First-principles data

4H-SiC (space group P63mc), interstitial N next to interstitial O | hybrid DFT (HSE06) (remark: N_i–O_i can rearrange into a lower defect) | metastable (0/-) CTL above the VBM: 1.29 eV | metastable (0/-) CTL below the CBM: 1.85 eV
zinc-blende GaAs (space group F-43m, #216), complex formed by a N-for-As substitution and an O-for-As substitution | DFT (r2SCAN) | metastable (+/0) CTL above the VBM: 0.64 eV
HfSiO4 (space group I41/amd), vacancy of O next to a vacancy of O | DFT (r2SCAN) | metastable (4+/3+) CTL above the VBM: 3.44 eV | metastable (3+/2+) CTL above the VBM: 1.35 eV | metastable (0/-) CTL above the VBM: 5.28 eV | metastable (-/2-) CTL above the VBM: 5.23 eV
cubic Sc2O3, oxygen–scandium divacancy | hybrid DFT (HSE06) | metastable (+/0) CTL above the VBM: 1.21 eV | metastable (+/0) CTL below the CBM: 4.49 eV | metastable (0/-) CTL above the VBM: 1.35 eV | metastable (0/-) CTL below the CBM: 4.35 eV
ordered Hf0.5Zr0.5O2 (space group Pc, #7), complex formed by a Mg-for-Hf substitution and an Y-for-Hf substitution, ordered arrangement of the alloy atoms | hybrid DFT (HSE06) (remark: Mg_Hf–Y_Hf(-3) can rearrange into a lower defect; Mg_Hf–Y_Hf can rearrange into a lower defect) | metastable (2-/3-) CTL above the VBM: 1.37 eV | metastable (2-/3-) CTL below the CBM: 4.21 eV
β-Si3N4 (space group P63/m), P on Si's site next to interstitial H | DFT (r2SCAN) | metastable (2+/+) CTL above the VBM: 2.51 eV | metastable (+/0) CTL above the VBM: 0.76 eV | metastable (0/-) CTL above the VBM: 3.77 eV | metastable (-/2-) CTL above the VBM: 3.53 eV
cassiterite (SnO2), Sn-site vacancy | hybrid DFT (HSE06) (remark: v_Sn can rearrange into a lower defect) | metastable (2-/3-) CTL above the VBM: 2.21 eV | metastable (2-/3-) CTL below the CBM: 0.63 eV
monoclinic Ga2O3, complex formed by a S-for-O substitution and a Ti-for-Ga substitution | hybrid DFT (HSE06) (remark: S_O–Ti_Ga(+5) may not be converged) | metastable (5+/4+) CTL above the VBM: 1.51 eV | metastable (5+/4+) CTL below the CBM: 2.67 eV
zinc-blende ZnTe, complex formed by an Al-for-Zn substitution and a H interstitial defect | hybrid DFT (HSE06) | metastable (2+/+) CTL above the VBM: 0.91 eV | metastable (2+/+) CTL below the CBM: 1.33 eV
diamond cubic Si (space group Fd-3m, #227), complex formed by a substitutional Bi impurity and interstitial Si | DFT (r2SCAN) | metastable (3+/2+) CTL above the VBM: 0.08 eV | metastable (2+/+) CTL above the VBM: 0.19 eV
wurtzite GaN (space group P63mc), Ca on Ga's site next to Zn on Ga's site | hybrid DFT (HSE06) (remark: the host may rearrange around Ca_Ga–Zn_Ga(+1)) | metastable (+/0) CTL above the VBM: 0.49 eV | metastable (+/0) CTL below the CBM: 2.71 eV
wurtzite AlN (space group P63mc), interstitial N | hybrid DFT (HSE06) | metastable (2-/3-) CTL above the VBM: 4.20 eV | metastable (2-/3-) CTL below the CBM: 1.39 eV